First-principles data

We ran HSE12s+SOC on Cu4Ge2SeSTe4 [Cm] and found that its conventional cell volume is 594.4 Å³ and its number of formula units Z is 2.